Computed values

Formula  Space group  Theory  States at the Fermi level [per eV per atom]
Ag₂Sn  I4/mmm  r²SCAN  0.31
Ti₄C₂SbS  P6̄m2  r²SCAN  0.43
Gd₃OsAl₃Ge₂  P6̄2m  r²SCAN  0.23
ZrPdZn  Cmcm  r²SCAN  0.58
NbH  Cccm  r²SCAN  0.25
ThZnGe2  I4/mmm  r²SCAN  0.12
TlCu₂O₂(SeO₄)₂  C2/m  r²SCAN  0.069
Pd₇InGa₂  I4/mmm  r²SCAN  0.22
Mo₃Cr  Cmmm  r²SCAN  0.33
Fe5Si3  Im-3m  r²SCAN  0.44
Sc₃Rh₂Ge₃  Cmcm  r²SCAN  0.46
CaRh2In2  P4/mbm  r²SCAN  0.31
Tl₂URu₃O₁₂  P1  r²SCAN  0.16
ScZrCSe  P3̄m1  r²SCAN  0.24
ScHf₂AuN  P4/mmm  r²SCAN  0.32
IrPt7  Fm-3m  r²SCAN  1.80
Ti₆MnGa₃  P2₁/m  r²SCAN  0.50
Sr2NiSi  Amm2  r²SCAN  0.43
Ca₃RhSn₃  C2/m  r²SCAN  0.45
Sr₂AgAu₃Bi₄  P4̄m2  r2SCAN+rVV10  0.28
Sc₄NS₃  Cmmm  r²SCAN  0.37
Hg₆As₂ICl₂  P1̄  r2SCAN+rVV10  0.065
Y2MnCoGe2C  Cm  r²SCAN  0.43
Sr₂Ag₅Ga₄  Fmmm  r²SCAN  0.38
LaRh₂As₂  I4/mmm  r²SCAN  0.90
CaRhAl₄Si₂  P4/mmm  r²SCAN  0.16
ordered Nb₃Ga₀.₅Al₀.₅  Pm3̄  r²SCAN  1.44
NbV₅Mn₆  Cmmm  r²SCAN  0.61
SrFeRuAs₂  I4̄m2  r²SCAN  0.20
LaNb₂Ge₂  I4/mmm  r²SCAN  0.32
Ni3ZnGa3  R-3m  r²SCAN  0.49
BaMgAgGe₂  I4̄m2  r²SCAN  0.26